Calculated properties

Formula & Space group & Functional & Volume of the unit cell (Z = 2) [Å³] \\
\hline
BiTaO$_{4}$ & P2$_{1}$ & r2SCAN+D3 & 163.9 \\